DFT results

MoPt₂Se₆ [#12] was studied in LDA (remark: another spin order may be lower), where its magnetic moment per formula unit equals 1.40 μB.
Zr₆As₅N₂H₂ [#166] was studied in r²SCAN+D4, where its magnetic moment per formula unit equals 0.00 μB.
KMgFeH₇ [#67] was studied in PBE, where its magnetic moment per formula unit equals 0.00 μB.
Within r2SCAN, Pd₂MnIn [#123] is found to have a magnetic moment per formula unit of 0.00 μB.
Na₃Ru₄O₁₂ [#148] was studied in r2SCAN, where its magnetic moment per formula unit equals 0.05 μB.
D011 nickel trialuminide was studied in PBE, where its magnetic moment per formula unit equals 0.00 μB.
Cs3NiO2(O2)2 [C2/c] was studied in r²SCAN+U (remark: the magnetic order is undecided), where its magnetic moment per formula unit equals 3.0 μB.
Co₂PdAl₃ [#164] was studied in PBEsol (remark: another spin order may be lower), where its magnetic moment per formula unit equals 1.07 μB.
V₄IrPtB₄ [#47] was studied in r2SCAN, where its magnetic moment per formula unit equals 0.07 μB.
KYZnTe3 [Cmcm] was studied in r²SCAN+rVV10, where its magnetic moment per formula unit equals 0.00 μB.
Ba₄Bi₃HgO₁₂ [#167] was studied in r²SCAN+rVV10, where its magnetic moment per formula unit equals 0.00 μB.
Within PBE, Fe₃CoMnNi [#99] (remark: doubtful; another spin order may be lower) is found to have a magnetic moment per formula unit of 6.45 μB.
LiScAl₂ [#216] was studied in PBE, where its magnetic moment per formula unit equals 0.00 μB.
Within HSE06, Hg₂CdSe₃ [#44] is found to have a magnetic moment per formula unit of 0.00 μB.
Li₇Ag₂Ta₁₅O₄₄ [#146] was studied in r²SCANh, where its magnetic moment per formula unit equals 0.00 μB.
MnZnSe₂ [#115] was studied in LDA (VWN) (remark: not the ground state), where its magnetic moment per formula unit equals 4.99 μB.
Within r²SCAN+rVV10, CsNb₂CSe₂ [#123] (remark: the magnetic order is undecided) is found to have a magnetic moment per formula unit of 0.00 μB.
Ru2Co5Ni3 [P3m1] was studied in BEEF-vdW (remark: another spin order may be lower), where its magnetic moment per formula unit equals 9.14 μB.
Within r2SCAN, CuNi₃O₆ [#2] (remark: the magnetic order is undecided) is found to have a magnetic moment per formula unit of 1.0 μB.
Tl2PtI5Cl [Pc] was studied in r²SCAN+rVV10, where its magnetic moment per formula unit equals 0.00 μB.
Within MGGAC, CrAl [#62] (remark: doubtful) is found to have a magnetic moment per formula unit of 0.00 μB.
Within r2SCAN, Ru2SiB2 [I4/mmm] is found to have a magnetic moment per formula unit of 0.00 μB.
Ta6NbAl [R-3m] was studied in r2SCAN, where its magnetic moment per formula unit equals 0.00 μB.
FeV₂Se₅ [#63] was studied in rev-vdW-DF2 (remark: the magnetic order is undecided), where its magnetic moment per formula unit equals 0.66 μB.
Cr₅Ni [#65] was studied in PBEsol (remark: doubtful; another spin order may be lower), where its magnetic moment per formula unit equals 2.20 μB.
Within BEEF-vdW, tetrahedrite Cu₁₂Sb₄S₁₃ is found to have a magnetic moment per formula unit of 1.77 μB.
Within HSE06, NaGdSe₂ [#166] (remark: other calculations of this phase find no net moment) is found to have a magnetic moment per formula unit of 7.0 μB.
WV₃O₈ [#12] was studied in PBEsol (remark: another spin order may be lower), where its magnetic moment per formula unit equals 4.67 μB.
Within r2SCAN, Sr₂Pt₂Be [#71] is found to have a magnetic moment per formula unit of 0.00 μB.
Within r2SCAN, ZrNiSn (zirconium nickel tin) [#186] is found to have a magnetic moment per formula unit of 0.00 μB.
Within r2SCAN, YMnGe [#189] is found to have a magnetic moment per formula unit of 0.00 μB.
Within LDA+SOC, Co₂Pt₂IrAl [#99] (remark: another spin order may be lower) is found to have a magnetic moment per formula unit of 3.43 μB.